* HfSeS (P3m1): r2SCAN+SOC (remark: The undoped crystal's own electrons and holes change the coefficient by 10 μV/K or more up to 10¹⁸ per cm³ at 900 K, and the second set's often at heavier doping and lower temperature too. Those values hang on the gap, and on giving electrons and holes the same relaxation time. r2SCAN usually makes a gap too narrow. HSE06 gives these bands a gap of 1.28 eV) intrinsic σ/τ along the a axis at 600 K 0.0025 ×10¹⁸ per Ω m s, intrinsic σ/τ along the a axis at 900 K 0.087 ×10¹⁸ per Ω m s, undoped conductivity σ along lattice vector c divided by scattering time τ at 600 K 0.00043 ×10¹⁸ per Ω m s, undoped conductivity σ along lattice vector c divided by scattering time τ at 900 K 0.017 ×10¹⁸ per Ω m s
* SrS<sub>3</sub> (Aea2): r2SCAN+SOC intrinsic σ/τ along the a axis at 900 K 0.0021 ×10¹⁸ per Ω m s, relaxation-time-normalized electrical conductivity of the undoped crystal parallel to the b axis at 900 K 0.0031 ×10¹⁸ per Ω m s, undoped conductivity σ along lattice vector c divided by scattering time τ at 900 K 0.0027 ×10¹⁸ per Ω m s